First-principles data

| Crystal | Space group | Method | Result |
|---|---|---|---|
| Ag2CuAsO4 | P1 | HSE06+SOC | intrinsic Seebeck coefficient at 600 K -685 μV K⁻¹; intrinsic Seebeck coefficient at 900 K -496 μV K⁻¹ |
| Bi1 Cu1 Mo2 O8 | P1 | HSE06+SOC | intrinsic Seebeck coefficient at 900 K -514 μV K⁻¹ |